DFT results

- AlHgZnKS4 (space group C2, no. 5): PBEsol+D3(BJ) (remark: doubtful: it includes the strain energy of another functional's geometry) energy of mixing from KHg2AlS4 and KZn2AlS4 in the I222 structure 5.147 meV/atom